crystal; space group; functional; result
Fe3As; P63/mmc; DFT-r2SCAN; unit cell volume (Z = 2) 101.0 Å³
AlAsO4; C2221; DFT-HSE06; unit-cell volume (Z = 4) 388.8 Å³
ScAg2O4; I41/a; DFT-PBEsol; "unit cell volume 317.5 Å³; number of formula units Z 4"
Zr2TiN3; P-3m1; MACE-MPA-0 (machine-learned potential); "cell volume V (6 atoms) 68.18 Å³; volume per atom 11.36 Å³"
Nb2CN; P3m1; DFT-PBEsol; "unit cell volume (Z = 1) 53.48 Å³; volume per atom 13.37 Å³"
Ga2AlAs2Sb; Cm; DFT-PBE; "unit-cell volume 308.3 Å³; number of atoms in the cell 12; volume per atom 25.69 Å³"
Sc3Ga2AlN6; P3m1; DFT-PBE; "volume of the conventional unit cell 156.1 Å³; number of atoms in the cell 12"
RbLa2Se3; P63/mmc; DFT-r2SCAN; "volume of the conventional unit cell 385.2 Å³; number of formula units Z 2"
Li6Mg2Ta5Sb5O30; P1; DFT-r2SCAN; unit cell volume (Z = 1) 525.1 Å³
Zr4AlGe; I422; DFT-r2SCAN; "unit cell volume (12 atoms) 245.5 Å³; volume per atom 20.46 Å³"
Y4MgZnS8; F-43m; rev-vdW-DF2; "volume of the unit cell 1339 Å³; number of atoms in the cell 56"
NdCr3(BO3)4; R32; r²SCAN+U; "cell volume (hexagonal axes, Z = 3) 594.0 Å³; volume per atom 9.900 Å³"